First-principles data

Formula	Space group	Case	Method	Remark	Result
K₅Te₃	#87	electron transport	HSE06+SOC	-	highest power factor over relaxation time (300 K) 28 ×10¹⁰ W/(m K² s); highest power factor over relaxation time (600 K) 38 ×10¹⁰ W/(m K² s); highest power factor over relaxation time (900 K) 44 ×10¹⁰ W/(m K² s)
InRh₅Y₆	#71	-	DFT-r2SCAN	-	plasma frequency 4.51 eV; rms Fermi velocity 5.46 ×10⁵ m/s; resistivity times mean free path 13.9 ×10⁻¹⁶ Ω m²; lowest plasma frequency 4.43 eV; highest plasma frequency 4.65 eV; resistivity times mean free path along best axis 13.6 ×10⁻¹⁶ Ω m²
HfCrAl4	Pmma	-	DFT-PBEsol	-	bulk modulus 111 GPa
AlGeMn₆	#123	-	DFT-r2SCAN	-	plasma frequency 2.77 eV; rms Fermi velocity 3.02 ×10⁵ m/s; lowest plasma frequency 2.77 eV; highest plasma frequency 2.78 eV
Ge₂MnNa₂S₆	#9	-	DFT-r2SCAN	-	nearest neighbours (Ge–S) 2.16 Å; nearest neighbours (Mn–S) 2.41 Å; nearest neighbours (Na–S) 2.81 Å
Cd₃HgS₂Se₂	#38	-	DFT-PBEsol	-	transverse speed of sound in a polycrystal 1.634 km/s; elastic Debye temperature 183.6 K
TaB₂(101̄2)/ScPt₃(100) interface	-	-	r²SCAN+rVV10	-	work of separation 4.53 J/m²; shortest distance across 2.14 Å; contact potential -1.25 eV
AsLiO₄Zn	#82	in the unit cell of LiZnPO₄	DFT-PBEsol	-	lowest optical phonon at the zone centre (negative if imaginary) 159.9 cm⁻¹
GeRhRuV	#119	-	DFT-r2SCAN	-	electrons per atom (filled shells, V 3d) 3.8; band centre from the Fermi level (filled shells, V 3d) -2.49 eV; electrons per atom (filled shells, Ru 4d) 7.5; band centre from the Fermi level (filled shells, Ru 4d) -2.82 eV; electrons per atom (filled shells, Rh 4d) 8.3; band centre from the Fermi level (filled shells, Rh 4d) -3.34 eV
CGa₂Hf₆	#123	-	DFT-PBEsol	-	density of states within about 0.2 eV of the Fermi level 0.751 states/eV per atom; shear modulus (Hill average) 72.48 GPa; Young's modulus (Hill average) 184.5 GPa; elastic constant C11 252.0 GPa; elastic constant C12 77.32 GPa; elastic constant C13 93.10 GPa
Gd₂O₉W₂	#14	-	DFT-r2SCAN	-	sizes of spin moments (with spin-orbit coupling, Gd) 6.84 μB
C₁₉H₁₂F₅NO₂S	#2	-	r²SCAN+rVV10	-	nearest neighbours (H–N) 1.02 Å; nearest neighbours (C–H) 1.08 Å; nearest neighbours (C–F) 1.33 Å; nearest neighbours (C–C) 1.38 Å; nearest neighbours (O–S) 1.43 Å
orthorhombic N₄Zr₃	-	-	r²SCAN+SOC	-	undoped Seebeck coefficient (900 K) 133 μV/K
TiZn	#51	-	DFT-r2SCAN	-	plasma frequency 3.39 eV; rms Fermi velocity 3.47 ×10⁵ m/s; resistivity times mean free path 15.6 ×10⁻¹⁶ Ω m²; lowest plasma frequency 2.80 eV; highest plasma frequency 3.96 eV; resistivity times mean free path along best axis 11.8 ×10⁻¹⁶ Ω m²
Ga2AlN3	Imm2	N vacancy, site 4d at 0 0.16 0.76	DFT-HSE06	-	transition level above valence band (0/-1) 3.55 eV; transition level below conduction band (0/-1) 0.22 eV
F₃FrOV	#55	-	r²SCAN+U	-	net magnetic moment 0.00 μB per atom
Ag₂AlZn	#10	-	DFT-r2SCAN	-	states at the Fermi level per eV per atom of its element (Ag 4d) 0.043; states at the Fermi level per eV per atom of its element (Zn 3d) 0.008; states at the Fermi level per eV per atom of its element (Al 3p) 0.34
Cs₂F₁₀H₄Ti	#14	-	r²SCAN shifted to the HSE06 gap	-	refractive index at 589 nm (at 6° from c) 1.44; refractive index at 589 nm (along b) 1.46; refractive index at 589 nm (nearly perpendicular to the bc plane) 1.48
NaBa2Ni3O6	C2/m	-	r²SCAN+U	-	energy above hull 5 meV/atom; density 5.67 g/cm³
Nb3Ge on In2AsP(001)	-	-	DFT-r2SCAN	-	interface energy -0.06 J/m²
Ga₂Ge₂O₇	#14	-	r²SCAN+rVV10	-	theoretical band gap 3.25 eV
CaRh₅Sc₄	#123	-	DFT-r2SCAN	-	formation energy -0.94 eV per atom
Cd₃HgS₇Zn₃	#160	neutral zinc monovacancy (site 3 of 3), supercell of 42 atoms	DFT-r2SCAN	-	mean outward shift of the defect site's first shell of neighbours 0.107 Å; largest shift of a host atom 0.158 Å
Na2Sr2US6	C2/m	-	r²SCAN+rVV10	-	volume 26.0 Å³ per atom
C16H15Cl2NO2S	P-1	-	r²SCAN+rVV10	-	mean electron effective mass 4.10 electron masses
bixbyite In₂O₃	-	diffusion of the Zn_In-V_In complex, q = -4	RPA+ on r²SCAN's orbitals	The guest and the vacancy have formal charges of one sign, so they may repel, and be kept together only by the definition; this method missed its lab check	migration barrier (in all three dimensions) 2.03 eV
AsBi₂Hf₄Sb	#164	-	DFT-r2SCAN	-	permittivity at 633 nm (ε1) 2.6; permittivity at 633 nm (ε2) 16
Ge2SeS	Pmc21	-	r²SCAN+SOC	The undoped crystal's own electrons and holes change the coefficient by 10 μV/K or more up to 10¹⁸ per cm³ at 900 K, and the second set's often at heavier doping and lower temperature too. Those values hang on the gap, and on giving electrons and holes the same relaxation time. r2SCAN usually makes a gap too narrow. HSE06 gives these bands a gap of 1.51 eV	undoped Seebeck coefficient (600 K) -553 μV/K; undoped Seebeck coefficient (900 K) -369 μV/K
MoO₆Ra₂Y	#225	-	GAM	-	lowest optical phonon at the zone centre (negative if imaginary) 84.88 cm⁻¹
Mn2CoRu	P4/mmm	-	DFT-r2SCAN	-	permittivity at 633 nm (ε1) 4.3; permittivity at 633 nm (ε2) 23
InNbO₄	#12	tungsten-on-niobium substitution	DD-RSH-CAM	-	transition level above valence band (+1/0) 4.59 eV; transition level below conduction band (+1/0) 1.91 eV
In₂PSb	#31	-	PET-OMAD-S (machine-learned potential)	-	lowest optical phonon at the zone centre (negative if imaginary) 25.06 cm⁻¹; mean lattice thermal conductivity at 300 K 6.933 W/(m K); mean lattice thermal conductivity at 300 K with a single isotope of each element 6.955 W/(m K)